According to r²SCAN, orthorhombic BCo₂Nb (Pnma) has a volume of 10.6 Å³ per atom.

According to r²SCAN, Ti4Co3Zn (Pmmm) has an interband ε2 (3 eV) of 24 and an interband ε2 (5 eV) of 7.7.

At the r²SCAN+U level, monoclinic NiO₄Se (C2/c) shows a distance to the next valence band of its spin of 0.31 eV.

At the r²SCAN+U level, Rb4Fe2O5 (C2/c) shows a bulk modulus of 39 GPa.

According to r²SCAN, BaLaAlO4 (P212121) has an electron mass (along c) of 2.3 m_e, an electron mass (along b) of 2.5 m_e and an electron mass (along a) of 4.7 m_e.

According to PBE0, a complex of carbon replacing nitrogen and carbon replacing nitrogen (CN–CN) in wurtzite AlN (remark: C_N–C_N(+4) may not be converged; C_N–C_N(+3) may not be converged) has a transition level above valence band (+4/+3) of 1.25 eV.

According to r²SCAN, rhombohedral F₆KOs (R3̄) has a mean Bader charge (K) of 0.93 e, a mean Bader charge (Os) of 2.76 e and a mean Bader charge (F) of -0.62 e.

At the r²SCAN level, Co3AuN (Pm-3m) shows an energy of formation of 0.02 eV per atom.

According to r²SCAN, wadeite-type O₉Si₃TiTl₂ has a field gradient Vzz (Tl) of 9.45 ×10²¹ V/m², a field gradient's asymmetry (Tl) of 0.00, a field gradient Vzz (Ti) of -1.09 ×10²¹ V/m², a field gradient's asymmetry (Ti) of 0.00, a quadrupole coupling size (Ti) of 6.48 MHz and a highest NQR line (Ti) of 1.39 MHz.

According to r²SCAN+rVV10, TlCm5Se8 (I-4) has a sizes of spin moments (with spin-orbit coupling, Cm) of 6.60 μB and a net spin moment (with spin-orbit coupling) of 6.84 μB per formula unit.

At the r²SCAN shifted to the HSE06 gap level, triclinic K₄O₄Pb (P1̄) shows an onset of direct absorption at 1 per μm of 3.26 eV, a calculated onset above band gap of 0.03 eV, an onset of direct absorption at 10 per μm of 3.60 eV, a direct absorption at 589 nm of 0.00 per μm and an efficiency of an ideal solar cell 0.5 μm thick by direct absorption of 2.5 %.

At the r²SCAN level, a neutral As vacancy in Pt5GaAs (P4/mmm) (28-atom cell, from the pure elements) shows a defect formation energy of 2.85 eV.